[r2SCAN+rVV10] Cu₂NiTe₃ (space group P2₁/m, No. 11): reflectance (450 nm) = 30 %, reflectance (550 nm) = 47 %, reflectance (633 nm) = 60 %, reflectance (650 nm) = 60 %
[r2SCAN + spin-orbit coupling] NdOBr (space group P4/nmm, No. 129), holes: Seebeck coefficient at 300 K (doping 1e+18 per cm³) = 605 μV/K, Seebeck coefficient at 300 K (doping 1e+19 per cm³) = 409 μV/K, Seebeck coefficient at 300 K (doping 1e+20 per cm³) = 227 μV/K, Seebeck coefficient at 300 K (doping 1e+21 per cm³) = 81 μV/K
[r2SCAN+rVV10 with HSE06 band edges] ethylene glycol (C₂H₆O₂), F substituting for O, Wyckoff 4a, (x, y, z) = (0.23, 0.51, 0.65), μi fixed by the compound's decomposition products: formation energy with Fermi level at valence band top (charge +1) = -1.88 eV, formation energy with Fermi level at valence band top (charge 0) = 1.62 eV, formation energy with Fermi level at valence band top (charge -1) = 4.40 eV
[HSE] defect chalcopyrite HgIn₂Te₄: computed least direct gap = 1.30 eV, computed band gap with spin-orbit coupling = 0.99 eV, computed least direct gap with spin-orbit coupling = 0.99 eV; vs experimental value: band gap 0.86 eV (defect chalcopyrite, 298 K, structure assignment uncertain)
[r2SCAN+rVV10 shifted to the HSE06 gap] C₁₂H₇N₃OS (space group Cc, No. 9): onset of direct absorption at 1 per μm = 3.91 eV, computed onset above band gap = 0.02 eV, onset of direct absorption at 10 per μm = 3.93 eV, direct absorption at 589 nm = 0.00 per μm, efficiency of an ideal solar cell 0.5 μm thick by direct absorption = 0.1 %
[r2SCAN with HSE06 band edges] alpha-YSF (space group P4/nmm), Mn on Y's site: unpaired electrons (charge +5) = 3
[r2SCAN+rVV10 with HSE06 band edges] WMoS4 (space group Amm2), Re on Mo's site: emission width at 300 K (hole capture at charge 0) = 0.23 eV
[r²SCAN] PtSnO₄ (space group Cmmm, No. 65): electron density of states mass = 0.31 m_e, effective density of conduction states at 300 K = 4.4e+18 per cm³, distance to the next conduction band = 2.98 eV, hole mass = 1.6 m_e, hole density of states mass = 1.7 m_e, effective density of valence states at 300 K = 5.4e+19 per cm³
[r²SCAN] La3CoIn (space group R-3c): states at the Fermi level = 0.84 per eV per atom
[r²SCAN] KCd(CO₃)F (space group P6̄c2, No. 188) (remark: signs depend on the cell's orientation): second-harmonic coefficient (d22) = 2.88 pm/V
[r²SCAN] HfTiCo₂Ir₂Ga₂ (space group P4̄m2, No. 115): resistivity times mean free path along worst axis = 21.6 ×10⁻¹⁶ Ω m²
[r2SCAN+rVV10 with HSE06 band edges] Zn3TeSe2 (space group Cc), interstitial H, in the growth that favours it most: formation energy with Fermi level at valence band top (charge +1) = 1.03 eV, formation energy with Fermi level at valence band top (charge -1) = 3.52 eV